First-principles data

Calculations on ScPtPd2 in P4/mmm with mBEEF yield a unit cell volume of 61.91 Å³, a number of atoms in the cell of 4 and a volume per atom of 15.48 Å³.

Calculations on BiF$_3$ in P6$_3$/mmc with DFT (PBEsol) yield a unit cell volume of 102.3 Å³, a number of formula units Z of 2 and a volume per atom of 12.79 Å³.

With DFT (PBEsol), we obtain for CuAg$_2$In in I4/mmm a unit-cell volume (8 atoms) of 131.3 Å³.

Calculations on CaPt$_5$ in P6/mmm with DFT (r2SCAN) yield a conventional cell volume of 108.8 Å³ and a number of atoms in the cell of 6.

Calculations on MgCdCu$_4$O$_6$ in Pmm2 with MACE-MPA-0 (machine-learned potential) yield a volume of the conventional unit cell of 136.1 Å³ and a number of formula units Z of 1.

Calculations on C$_5$H$_9$N$_9$O$_2$S in P$\bar{1}$ with r2SCAN+rVV10 yield a unit-cell volume (52 atoms) of 497.1 Å³.

Calculations on Ba$_2$TaSnO$_6$ in P4/mmm with MS-PBEl yield a volume of the conventional unit cell of 148.8 Å³, a number of formula units Z of 1 and a volume per atom of 14.88 Å³.

Calculations on Sr$_3$Mo$_2$O$_9$ in R$\bar{3}$c with DFT-LDA yield a unit cell volume (hexagonal axes) of 1046 Å³, a number of atoms in the cell of 84 and a volume per atom of 12.46 Å³.

Calculations on γ-CuI with DFT (PBE) yield a unit cell volume of 228.0 Å³ and a number of formula units Z of 4.

With DFT (r2SCAN), we obtain for Pt3WO6 in R-3 a cell volume V (hexagonal axes, 30 atoms) of 352.2 Å³.

With r2SCAN+rVV10, we obtain for Bi3GaSe6 in C2/m a cell volume V of 1130 Å³ and a number of formula units Z of 4.

With DFT-LDA, we obtain for stannite Cu2CdSnSe4 in I-42m a conventional cell volume (16 atoms) of 375.5 Å³ and a volume per atom of 23.47 Å³.

With DFT (PBEsol), we obtain for FePt$_4$Mn$_4$ in I4/mmm (remark: doubtful) a unit cell volume (Z = 2) of 229.4 Å³ and a volume per atom of 12.74 Å³.

With r2SCANh, we obtain for rock-salt CdS in Fm-3m a unit cell volume (Z = 4) of 161.5 Å³.

Calculations on Hf$_2$ZrTiO$_8$ in P$\bar{4}$2m with MACE-MPA-0 (machine-learned potential) yield a conventional cell volume of 132.5 Å³ and a number of formula units Z of 1.

With vdW-DF-cx, we obtain for V$_3$Cu$_4$ in P6/mmm a unit-cell volume (Z = 1) of 87.57 Å³.

With DFT (r2SCAN), we obtain for Cd2PtAg in P4/mmm a volume of the unit cell (Z = 1) of 71.21 Å³.

Calculations on FeCoGa in I4mm with SevenNet-0 (machine-learned potential) (remark: doubtful: it relaxed to a cell whose proportions differ from the given one's by over 8%) yield a conventional cell volume of 72.80 Å³ and a number of atoms in the cell of 6.

Calculations on RuAl2 in Fddd with DFT (PBE) yield a unit cell volume of 337.1 Å³, a number of atoms in the cell of 24 and a volume per atom of 14.04 Å³.

With DFT (r2SCAN), we obtain for Rb$_2$PaIr$_3$O$_{12}$ in R$\bar{3}$m a cell volume V (hexagonal axes) of 841.9 Å³ and a number of atoms in the cell of 54.

Calculations on MnCo$_2$PtNi$_4$ in P4/mmm with OFR2 yield a volume of the conventional unit cell (8 atoms) of 90.91 Å³ and a volume per atom of 11.36 Å³.

With DFT (r2SCAN), we obtain for ZrTi$_5$AlSb$_2$ in Amm2 a volume of the conventional unit cell of 343.5 Å³ and a number of atoms in the cell of 18.

Calculations on Pd$_3$Cd$_4$ in Immm with PET-OMat-S (machine-learned potential) yield a unit cell volume (Z = 2) of 254.4 Å³.

With DFT (r2SCAN), we obtain for Y2Ni5Zn12 in R-3m a volume of the conventional unit cell (hexagonal axes, 57 atoms) of 818.5 Å³.